AcSF (P4/nmm), N on S's site, in the growth that favours it most
functional: r2SCAN with HSE06 band edges
remark: further charges may be stable
formation energy with Fermi level at valence band top (charge 0): 2.18 eV
formation energy with Fermi level at valence band top (charge -1): 3.78 eV

Sc3WMn8 (P1)
functional: DFT-r2SCAN
energy of formation: 0.0 eV per atom

titanium vanadium oxide TiV₁₅O₂₄ (No. 1)
functional: r2SCAN+U
volume: 10 Å³ per atom

magnesium vanadium fluoride MgVF₆ (No. 2), (101)-oriented surface, F termination above 2 F, from the bulk band edges
functional: DFT-HSE06
surface ionization energy: 9.2 eV